Computed values

- Ba2MgInAu4Zn4 (C2/m): PET-OMat-S (machine-learned potential) cell volume V 566.0 Å³, number of atoms in the cell 24, volume per atom 23.58 Å³
- HfTiO4 (P4/mmm): PET-OMat-S (machine-learned potential) cell volume V (6 atoms) 61.11 Å³, volume per atom 10.19 Å³
- ZrTa$_2$S$_6$ (C2/m, monoclinic): r2SCAN+rVV10 cell volume V 367.0 Å³, number of formula units Z 2
- WTiZr$_2$S$_8$ (C2/m, monoclinic): HSEsol cell volume V 485.2 Å³, number of atoms in the cell 24
- B$_4$PAsSb$_2$ (Pm, monoclinic): PET-OMat-S (machine-learned potential) cell volume V 123.3 Å³, number of atoms in the cell 8
- CeMoO$_4$Cl (C2/m, monoclinic): DFT (r2SCAN) cell volume V 534.0 Å³, number of formula units Z 4
- RbAgZnSb$_4$ (F222, orthorhombic): r2SCAN+rVV10 cell volume V (Z = 8) 1810 Å³
- MgCd$_2$Sc$_6$In$_3$ (C2/m, monoclinic): DFT (r2SCAN) cell volume V 532.5 Å³, number of atoms in the cell 24, volume per atom 22.19 Å³
- C34H28O2 (P-1): r2SCAN+rVV10 cell volume V 585.6 Å³, number of formula units Z 1, volume per atom 9.150 Å³
- Ni$_5$Sn (C2/m, monoclinic): DFT (r2SCAN) cell volume V (12 atoms) 142.8 Å³, volume per atom 11.90 Å³
- NbMoSe$_4$ (P$\bar{3}$m1, trigonal): r2SCAN+rVV10 cell volume V (Z = 2) 258.1 Å³
- La$_6$P$_2$NTe$_3$ (C2/m, monoclinic): r2SCAN+rVV10 cell volume V 687.6 Å³, number of formula units Z 2
- Sn$_3$ZnO$_4$ (Fmm2, orthorhombic): SevenNet-0+D3(BJ) (machine-learned potential) (remark: doubtful: it relaxed to a cell whose proportions differ from the given one's by over 8%) cell volume V (Z = 4) 522.8 Å³
- CoZn3 (I4/mmm): DFT (r2SCAN) cell volume V (8 atoms) 101.7 Å³
- NaYCl4 (P-1): r2SCAN+rVV10 cell volume V (12 atoms) 292.7 Å³, volume per atom 24.39 Å³
- CeHg3Se2F6 (C2/m): r2SCAN+rVV10 cell volume V (24 atoms) 433.7 Å³
- YAcF6 (P21/m): r2SCAN+rVV10 cell volume V (16 atoms) 217.8 Å³
- BaY$_5$Ag$_6$ (Cmmm, orthorhombic): DFT (r2SCAN) cell volume V (Z = 2) 605.0 Å³
- Na2MnF6 (P-31m): r2SCAN+U+rVV10 cell volume V (9 atoms) 108.4 Å³
- Lu$_2$GeO$_5$ (C2/c, monoclinic): hybrid DFT (HSE06) cell volume V 886.4 Å³, number of atoms in the cell 64
- cubic zirconium mononitride: DFT (r2SCAN) cell volume V 96.45 Å³, number of atoms in the cell 8
- Y$_3$RhAl$_3$Sn$_2$ (P$\bar{6}$2m, hexagonal): DFT (r2SCAN) cell volume V 196.0 Å³, number of formula units Z 1
- RbMg2IO6 (P-31m): DFT-PBE cell volume V 175.5 Å³, number of atoms in the cell 10, volume per atom 17.55 Å³
- Rb$_2$Ba$_2$Sr$_2$W$_2$O$_{11}$ (P1, triclinic): DFT-PBEsol cell volume V 304.4 Å³, number of formula units Z 1